Calculated properties

1. Mo4Rh8Co3Ir (Cm): r2SCAN meta-GGA cell volume 434.7 Å³, number of atoms in the cell 32
2. rhombohedral HfInSc3N5 (R3m, rhombohedral): r2SCAN meta-GGA conventional cell volume (hexagonal axes, 30 atoms) 349.5 Å³, volume per atom 11.65 Å³
3. rhombohedral Pb3Cd2S3Se2 (R-3m, rhombohedral): MACE-MPA-0 (machine-learned potential) volume of the conventional unit cell (hexagonal axes) 767.6 Å³, number of formula units Z 3, volume per atom 25.59 Å³
4. ScIn3GaN5 (R3m): HSE06 hybrid DFT cell volume (hexagonal axes, 30 atoms) 432.6 Å³, volume per atom 14.42 Å³
5. alpha-titanium (P6_3/mmc, hexagonal): DFT (PBEsol) volume of the conventional unit cell 33.27 Å³, number of atoms in the cell 2, volume per atom 16.63 Å³
6. orthorhombic AuNaSb (Cmcm, orthorhombic): r2SCAN meta-GGA cell volume V (24 atoms) 612.5 Å³
7. tetragonal ScYP2O8 (I-4m2, tetragonal): DFT-LDA unit cell volume 260.2 Å³, number of formula units Z 2, volume per atom 10.84 Å³
8. monoclinic Hf3P4 (C2/m, monoclinic): SOGGA11 cell volume V (14 atoms) 295.2 Å³
9. AgCu2PO4 (I-42m): MACE-MPA-0 (machine-learned potential) unit cell volume (Z = 2) 199.8 Å³
10. Bi3O4I (P4/mmm): r2SCAN meta-GGA volume of the unit cell 154.6 Å³, number of atoms in the cell 8
11. orthorhombic PbSrSiGeO6 (Pmmm, orthorhombic): PET-OMAD-S (machine-learned potential) unit-cell volume 105.4 Å³, number of atoms in the cell 10
12. hexagonal ordered Ta1.5Nb0.5CN (P-6m2, hexagonal): PET-OMat-S (machine-learned potential) unit-cell volume 90.28 Å³, number of atoms in the cell 8, volume per atom 11.28 Å³
13. RbCaScF6 (Ima2): r2SCAN meta-GGA conventional cell volume 706.3 Å³, number of atoms in the cell 36
14. cubic Pd6Na2SiH (Fm-3m, cubic): r2SCAN meta-GGA cell volume V (Z = 4) 616.8 Å³, volume per atom 15.42 Å³
15. monoclinic Ga3AlSe3S2 (Cm, monoclinic): DFT (PBEsol) unit cell volume (18 atoms) 357.2 Å³
16. cubic LiNaS (P-43m, cubic): r2SCANh cell volume V 229.3 Å³, number of formula units Z 4
17. orthorhombic Al4FeY (Pmma, orthorhombic): PET-OMat-S (machine-learned potential) unit cell volume 206.7 Å³, number of formula units Z 2, volume per atom 17.22 Å³
18. monoclinic aluminium orthophosphate (Cc, monoclinic): r2SCAN meta-GGA cell volume V 374.2 Å³, number of formula units Z 4
19. monoclinic Pt2SnHfSe8 (P2/m, monoclinic): r2SCAN+rVV10 unit cell volume (Z = 1) 285.0 Å³
20. V2WC2 (Cmc21): r2SCAN meta-GGA volume of the unit cell (20 atoms) 206.3 Å³
21. trigonal Al4In2N3P3 (P3m1, trigonal): DFT (PBEsol) volume of the conventional unit cell 199.6 Å³, number of formula units Z 1, volume per atom 16.64 Å³
22. γ-disodium molybdate: DFT (PBEsol) cell volume V 843.9 Å³, number of formula units Z 8
23. cubic ordered PtAl0.75Ga0.25 (Im-3m, cubic): PET-OMat-S (machine-learned potential) unit cell volume (16 atoms) 238.2 Å³, volume per atom 14.89 Å³
24. orthorhombic Cd3MgS2Se2 (Fmm2, orthorhombic): DFT (PBEsol) volume of the unit cell 825.8 Å³, number of formula units Z 4